Simulation summary

Mg2Zr4Pt4Sn5 (space group R3m) by DFT-HSE06 → computed Eg^dir 0.46 eV
SrMgZn2F8 (space group Cmmm) by TASK (remark: doubtful) → directional harmonic mean hole mass ⟨1/mh*⟩⁻¹ 4.874 m_0
film of Ag (111) on HfS2 (0001) by r²SCAN+rVV10 with HSE06 band edges (remark: this method failed a lab check: a barrier's change between two metals on one substrate) → n-type SBH 0.223 eV, p-type SBH 1.62 eV
Sr11Au4In9 (space group Cmmm) by DFT-r2SCAN → Sr 4d projected DOS at the Fermi level (states/eV per Sr atom) 0.35, Au 5d projected DOS at the Fermi level (states/eV per Au atom) 0.031, In 5s projected DOS at the Fermi level (states/eV per In atom) 0.024, In 5p projected DOS at the Fermi level (states/eV per In atom) 0.47
Ba2NpSe4 (space group Pbam) by r²SCAN+rVV10 → E_coh 4.97 eV/atom, ρ 5.99 g/cc
K8TiP4 (space group Fd-3m) by DFT-HSE06 → computed bandgap 1.3 eV
SrAu2MgSn (space group I-4m2), on the lattice of SrAu2ZnSn by DFT-HSE06 → computed bandgap 0.0 eV
C8H12O2 (space group P21) by r²SCAN+rVV10 → elastic tensor component C44 4.0 GPa, elastic tensor component C55 8.9 GPa, elastic tensor component C66 9.7 GPa, elastic tensor component C15 9.8 GPa, elastic tensor component C25 1.5 GPa, elastic tensor component C35 0.3 GPa
HfSnSSe3 (space group Pm), nanosheet, 3 layers by rVV10 → cleavage energy 0.4 J m⁻²
BaMg2Si2O7 (space group C2/c), electrons as charge carriers by HSE06 with spin–orbit coupling → absolute Seebeck coefficient S(T = 300 K) at doping level N = 1e+18 cm⁻³ -384 μV/K, absolute Seebeck coefficient S(T = 300 K) at doping level N = 1e+19 cm⁻³ -195 μV/K, absolute Seebeck coefficient S(T = 300 K) at doping level N = 1e+20 cm⁻³ -60 μV/K
Y2Zn3Ga2 (space group C2/m) by DFT-r2SCAN → avg. Bader charge (Y) 1.57 e, avg. Bader charge (Zn) -0.48 e, avg. Bader charge (Ga) -0.85 e
AgTlVF6 (space group F-43m) by DFT (LDA) → ΔHf -2.3 eV/atom
Al0.73Ge0.27O1.635 glass by r²SCAN+rVV10 (remark: a learned potential made the glass) → Cahill-Pohl lower limit to the thermal conductivity at 300 K 1.3 W/m-K, κ_min (Cahill-Pohl, high-T limit) 1.6 W/m-K, longitudinal wave velocity 6.69 km/s, transverse sound velocity 3.75 km/s
Si2SnGe (space group Cc) by DFT-HSE06 (remark: without LO-TO splitting) → highest phonon wavenumber at q = 0 (without LO–TO splitting) 493 cm⁻¹
Be2GeSiP4 (space group I-4), vacancy on the phosphorus sublattice, in the growth that favours it most by r²SCAN with HSE06 band edges → energy of formation for net charge +1 with the electron chemical potential at the VBM 1.64 eV, energy of formation for net charge 0 with the electron chemical potential at the VBM 2.48 eV, energy of formation for net charge -1 with the electron chemical potential at the VBM 3.93 eV
tetradymite-type Bi2Te2Se by vdW-DF-cx → depth of the highest occupied state below the vacuum level in an isolated layer 5.472 eV, net magnetic moment per unit area of a freestanding monolayer 0 μB per nm², computed ΔE (lowest direct gap − fundamental gap, free-standing 1L) 0.34 eV, computed Eg(monolayer) − Eg(bulk) 0.79 eV
Mg2SiO4 (magnesium orthosilicate) (space group Cmc2_1), at 600 K by DFT-r2SCAN → median phonon MFP for thermal transport 5.6 nm, median heat-carrier speed 5.1 km/s, median relaxation time of heat-carrying phonons 1.0 ps
CoRh3Pt (space group Cmcm) by r²SCAN with spin–orbit coupling → Co orbital moment for magnetization along the b axis 0.078 Bohr magnetons, local orbital moment on Co for spin quantisation along the c axis 0.079 Bohr magnetons
LiHo3Ge2O8F2 (space group C2/c), vacancy on the oxygen sublattice, site 8f at 0.23 0.41 0.67, in the growth that favours it most by r²SCAN with HSE06 band edges (remark: further charges may be stable) → energy of defect formation with the Fermi level at the gap centre 1.00 eV
LaCoGe (space group Pnma) by DFT-r2SCAN → absolute value of eQV_zz/h at the cobalt nucleus 44.9 MHz, highest Co NQR frequency 9.35 MHz, electric field gradient Vzz at Ge 2.35 ×10²¹ V/m², (Vxx − Vyy)/Vzz at the Ge site 0.80, absolute value of eQV_zz/h at the germanium nucleus 11.2 MHz, highest Ge NQR frequency 1.76 MHz
SrV4O9 (space group P4/n) by r²SCAN+U → u_rms of Sr along c at 298 K 0.090 Å, rms displacement of Sr perpendicular to c at 298 K 0.088 Å, u_rms of V along c at 298 K 0.098 Å, rms displacement of V perpendicular to c at 298 K 0.064 Å, u_rms of O along c at 298 K 0.110 Å, rms displacement of O perpendicular to c at 298 K 0.095 Å
La14InSn (space group P4/mmm) by DFT-r2SCAN → shear modulus of elasticity 20.2 GPa, tensile modulus 49.3 GPa, Poisson's ratio ν 0.22, ρ 6.46 g/cc, hydrostatic bulk modulus 29.1 GPa, universal elastic anisotropy index 0.74
LaSn3 (100) on top of NaF (100), coincidence cell 2 by r²SCAN+rVV10 (remark: this method failed a lab check: work of separation) → work of separation (WoS) 0.613 J m⁻²
LaAgAu2Al2 (space group P-3m1) by DFT-r2SCAN → electric field gradient Vzz at Al 1.28 ×10²¹ V/m², (Vxx − Vyy)/Vzz at the Al site 0.00, absolute value of eQV_zz/h at the aluminum nucleus 4.54 MHz, highest Al NQR frequency 1.36 MHz
Sn3MoO6 (space group P-1) by r²SCAN+rVV10 → computed bandgap 0.4 eV
CsIBr2 (cesium dibromoiodide) (space group R-3m) by PBEsol+D4 → ε(0) 8
As15S26Se26Te33 glass by r²SCAN+rVV10 (remark: a learned potential made the glass; its conductivities tend to be high) → Cahill-Pohl lower limit to the thermal conductivity at 300 K 0.25 W/m-K, κ_min (Cahill-Pohl, high-T limit) 0.26 W/m-K, longitudinal wave velocity 2.19 km/s, transverse sound velocity 1.17 km/s
MnGa2O4 (space group Imma) by r²SCAN+U → V/N 11 Å³/atom
a-Si0.6Sn0.4O2/GaN gate stack by dielectric-dependent PBE0 (remark: a learned potential made the glass) → computed Eg,ins 6.059 eV
Y5Sc4Pt4 (space group I4/m) by DFT-r2SCAN → electric field gradient Vzz at Sc 4.07 ×10²¹ V/m², (Vxx − Vyy)/Vzz at the Sc site 0.10, absolute value of eQV_zz/h at the scandium nucleus 21.6 MHz, highest Sc NQR frequency 4.63 MHz
CaSb3O4Br3 (space group I4mm) by r²SCAN+rVV10 → electric field gradient Vzz at Ca 0.44 ×10²¹ V/m², (Vxx − Vyy)/Vzz at the Ca site 0.00, absolute value of eQV_zz/h at the calcium nucleus 0.435 MHz, highest Ca NQR frequency 0.093 MHz
SrI3 (space group P-1) by DFT-HSE06 → computed bandgap 1.9 eV